1. monoclinic osmium disilicide (OsSi2) [C2/m, No. 12]: r2SCAN + SOC (remark: The undoped crystal's own electrons and holes change the coefficient by 10 μV/K or more up to 10²⁰ per cm³ at 300 K, up to 10²⁰ at 600 K and up to 10²¹ at 900 K, and the second set's often at heavier doping and lower temperature too. Those values hang on the overlap, and on giving electrons and holes the same relaxation time. HSE06 gives these bands a gap of 0.24 eV) undoped σ/τ along the least conducting axis at 300 K 6.9 ×10¹⁸ per Ω m s, undoped σ/τ along the least conducting axis at 600 K 9.7 ×10¹⁸ per Ω m s, undoped σ/τ along the least conducting axis at 900 K 13 ×10¹⁸ per Ω m s
2. Ba2ZrS4 [I4/mmm]: r2SCAN + SOC (remark: The undoped crystal's own electrons and holes change the coefficient by 10 μV/K or more up to 10¹⁹ per cm³ at 900 K, and the second set's often at heavier doping and lower temperature too. Those values, of which some even have their sign reversed, hang on the gap, and on giving electrons and holes the same relaxation time. r2SCAN usually makes a gap too narrow. HSE06 gives these bands a gap of 1.35 eV) a-axis electrical conductivity per relaxation time σ/τ of the undoped material at 600 K 0.0031 ×10¹⁸ per Ω m s, a-axis electrical conductivity per relaxation time σ/τ of the undoped material at 900 K 0.10 ×10¹⁸ per Ω m s, intrinsic c-axis conductivity per unit relaxation time (σc/τ) at T = 600 K 0.00074 ×10¹⁸ per Ω m s, intrinsic c-axis conductivity per unit relaxation time (σc/τ) at T = 900 K 0.018 ×10¹⁸ per Ω m s
3. cubic perovskite cesium tin chloride: HSE06 + SOC intrinsic conductivity per unit relaxation time (σ/τ) at T = 600 K 0.00062 ×10¹⁸ per Ω m s, intrinsic conductivity per unit relaxation time (σ/τ) at T = 900 K 0.016 ×10¹⁸ per Ω m s
4. AgAuCl4 [C2/c]: HSE06 + SOC conductivity-to-relaxation-time ratio (undoped, most conductive direction, 900 K) 0.00011 ×10¹⁸ per Ω m s, undoped electrical conductivity normalised by relaxation time τ (second principal axis, 900 K) 9.2e-05 ×10¹⁸ per Ω m s, undoped σ/τ along the least conducting axis at 900 K 4.5e-05 ×10¹⁸ per Ω m s